Computed values

| compound | space group | theory | remark | total magnetic moment per formula unit [μB] |
|---|---|---|---|---|
| CeIrSn$_3$ | I4mm | PBEsol+SOC | another spin order may be lower | 0.81 |
| Cs$_4$Fe$_2$O$_3$S$_2$ | P$\bar{3}$m1 | r2SCAN+rVV10 | - | 0.00 |
| Zr5Se8 | Cm | r2SCAN+rVV10 | - | 0.00 |
| La$_2$Os$_3$B$_5$ | C2 | r2SCAN+rVV10 | - | 0.00 |
| barium hexaselenohypodiphosphate | P2$_1$/c | r2SCAN+rVV10 | - | 0.00 |
| MgZnCr3O8 | P63mc | PBE+U | another spin order may be lower | 6.01 |
| ScSb$_3$Te$_6$ | R$\bar{3}$m | optB86b-vdW | - | 0.00 |
| SrMo$_2$O$_4$ | I4$_1$/amd | r2SCAN+U | - | 0.00 |